Task: estimate the DFT (LDA) result for hexagonal Mo$_{2}$NP (P$\bar{6}$m2, No. 187).
Answer: unit cell volume 47.01 Å³ and number of formula units Z 1

Q: What does DFT-r2SCAN give for trigonal AlGeTe$_{3}$ (P$\bar{3}$1m, No. 162)?
A: The unit cell volume is 313.6 Å³ and the number of atoms in the cell is 10.

Task: estimate the B3LYP result for TlCu12Al11Te12S12 (P1).
Answer: cell volume (48 atoms) 1172 Å³

Q: What does DFT-r2SCAN give for KFeSe2 (Cmc21)?
A: The unit cell volume is 1728 Å³ and the number of formula units Z is 12.

Task: estimate the DFT-HSE06 result for rhombohedral MgHgIrCu$_{3}$ (R3m, No. 160).
Answer: unit cell volume (hexagonal axes, 18 atoms) 271.2 Å³ and volume per atom 15.07 Å³

Task: estimate the PET-MAD-S 1.6 (machine-learned potential) result for monoclinic RuIr$_{3}$O$_{8}$ (C2/m, No. 12).
Answer: volume of the conventional unit cell 254.0 Å³, number of atoms in the cell 24 and volume per atom 10.58 Å³

Q: What does DFT-PBEsol give for rhombohedral LiLaSn$_{2}$O$_{6}$ (R3, No. 146)?
A: The cell volume (hexagonal axes) is 374.8 Å³ and the number of formula units Z is 3.

Task: estimate the DFT-r2SCAN result for tetragonal Cd$_{4}$TeSe$_{2}$S (P$\bar{4}$2m, No. 111).
Answer: unit cell volume 235.9 Å³ and number of formula units Z 1

Task: estimate the DFT-r2SCAN result for orthorhombic Co$_{3}$Ni$_{4}$Sn (Fmmm, No. 69).
Answer: unit-cell volume (Z = 4) 377.9 Å³

Task: estimate the DFT-r2SCAN result for cubic CrAl (Pm$\bar{3}$m, No. 221) (remark: not the ground state).
Answer: unit cell volume 27.85 Å³, number of formula units Z 1 and volume per atom 13.92 Å³

Task: estimate the r2SCAN+rVV10 result for C5H7ClNO4PZn (P21/c).
Answer: unit cell volume 853.6 Å³ and number of atoms in the cell 80

Q: What does DFT-PBE give for rhombohedral Al$_{4}$NP$_{2}$As (R3m, No. 160)?
A: The unit cell volume (hexagonal axes) is 449.8 Å³, the number of atoms in the cell is 24 and the volume per atom is 18.74 Å³.